DFT results

Q: What does DFT-r2SCAN give for orthorhombic Rb2Te3 (Cmc21)?
A: The crystal density is 4.36 g/cc, the energy above the convex hull of competing phases is -26 meV/atom and the crystal binding energy relative to isolated atoms is 2.54 eV atom⁻¹.

Q: What does r²SCAN+rVV10 give for Cs2AgNbS4 (Fddd)?
A: The crystal density is 3.89 g/cc and the crystal binding energy relative to isolated atoms is 4.21 eV atom⁻¹.

Q: What does DFT-r2SCAN give for trigonal AsLaO6Pt (P312)?
A: The crystal density is 7.18 g/cc, the energy above the convex hull of competing phases is 54 meV/atom and the crystal binding energy relative to isolated atoms is 5.17 eV atom⁻¹.

Task: estimate the rev-vdW-DF2 result for PbFCl-type CaHCl (P4/nmm).
Answer: crystal density 2.59 g/cc and energy above the convex hull of competing phases -39 meV/atom
When it is measured, the density is 2.45 g/cm³ (PbClF type, 298 K).

Q: What does r²SCAN+rVV10 give for Y3Th3O4Te10 (Amm2) (no spin)?
A: The crystal density is 7.75 g/cc, the crystal binding energy relative to isolated atoms is 5.54 eV atom⁻¹ and the Fermi-level density of states is 0.347 per eV per atom.

Q: What does DFT-r2SCAN give for brucite (magnesium hydroxide)?
A: The crystal density is 2.42 g/cc and the crystal binding energy relative to isolated atoms is 4.28 eV atom⁻¹.
Experimentally, it has a density of 2360 kg/m³ (brucite, 288 K) and a cohesive energy of 2005.9 kJ/mol (298 K).

Q: What does r²SCAN+rVV10 give for K2Mn2CrS4 (Ibam)?
A: The crystal density is 3.03 g/cc and the crystal binding energy relative to isolated atoms is 3.95 eV atom⁻¹.

Q: What does DFT-r2SCAN give for orthorhombic CdCsSSbTe2 (Cmc21)?
A: The crystal density is 5.09 g/cc, the energy above the convex hull of competing phases is 19 meV/atom and the crystal binding energy relative to isolated atoms is 2.65 eV atom⁻¹.